| compound | space group | system | method | result |
|---|---|---|---|---|
| C10H14Cl4CoN4 | C2/c | neutral H vacancy, site 8f at 0.23 0.41 0.9, H-rich | r2SCAN+rVV10 | unrelaxed formation energy 2.46 eV |
| tetragonal YBiO2F2 | #115 | neutral F vacancy (V_F), F-rich limit | r²SCAN | unrelaxed formation energy 5.83 eV; change of net moment 1 μB |
| hexagonal Ba2NiSi3 | #189 | neutral Ba vacancy (V_Ba), Wyckoff 3f, x = 0.29, y = 0, z = 0, barium-rich growth conditions | r²SCAN | unrelaxed formation energy 2.66 eV; change of net moment 0.0 μB |
| orthorhombic GeAsSe | #52 | neutral Se vacancy (V_Se), Se-rich limit | r2SCAN+rVV10 | unrelaxed formation energy 2.37 eV; change of net moment 0.0 μB |